Within HSE06 + SOC, n-type conduction in AsCuGeS (No. 160) is found to have a Seebeck coefficient at 600 K (doping 1e+18 per cm³) of -356 μV/K, a Seebeck coefficient at 600 K (doping 1e+19 per cm³) of -249 μV/K and a Seebeck coefficient at 600 K (doping 1e+20 per cm³) of -147 μV/K.

Within r²SCAN, a neutral missing carbon atom in C6ScZr5 (No. 12) (C-rich) is found to have a defect formation energy of 0.36 eV.

Within r²SCAN+rVV10, cubic CoSi2(111) on rhombohedral HgIn(01-12) is found to have a work of separation of 1.55 J/m², a shortest distance across of 2.62 Å and a contact potential of 1.20 eV.

Within r²SCAN, ClGd3S8Si2 (No. 15) is found to have an energy above hull of 11 meV/atom, a cohesive energy of 5.02 eV/atom and a density of 4.35 g/cm³.

Within r²SCAN, Ga2O7Sb2Tl2 (No. 164) is found to have an electron mass (in the ab plane) of 0.59 m_e and an electron mass (along c) of 0.64 m_e.

Within r²SCAN, AsFe5Sb3 (No. 44) is found to have a mean distance from As to its 7 nearest neighbours of 2.637 Å.

Within r²SCAN+rVV10, Co4MoPt (No. 216) (remark: doubtful) is found to have a theoretical band gap of 0.00 eV.

melt-quenched amorphous SiO2-ZnO (26 mol% ZnO, balance SiO2) was studied in r²SCAN with HSE06's shift (remark: a learned potential made the glass), where its theoretical Tauc gap equals 5.099 eV and its refractive index at 633 nm equals 1.540.